DFT results

When P on Si's site in MgSiP2 [Pna21] is calculated with r²SCAN with HSE06 band edges (remark: further charges may be stable), the E_ZPL (hole capture, initial charge -1) is 1.76 eV, the structural relaxation energy after a defect of charge -1 captures a hole is 0.98 eV, the average phonon energy ⟨ħω⟩ for hole trapping at a defect of charge -1 is 15 meV, the Huang–Rhys factor (lower bound) for hole capture in the -1 charge state is 64.2, the classical activation energy for non-radiative capture of a hole by the defect with charge -1 is 0.16 eV and the luminescence band maximum for radiative capture of a hole by the defect with charge -1 is 0.78 eV.
We ran r²SCAN with HSE06 band edges on interstitial O in Ca2HfO4 [Pbam] (remark: further charges may be stable) and found that its zero-phonon line for electron capture in charge state -1 is 3.17 eV, its relaxation energy for electron capture in charge state -1 is 1.54 eV, its mean energy of the phonons coupled to electron capture by a center of charge -1 is 60 meV, its lower bound to the Huang-Rhys S factor for electron capture at a centre in charge state -1 is 25.7, its configuration-coordinate crossing-point barrier for electron capture by the -1 charge state is 0.43 eV and its vertical emission energy for radiative electron capture by the -1 state is 1.64 eV.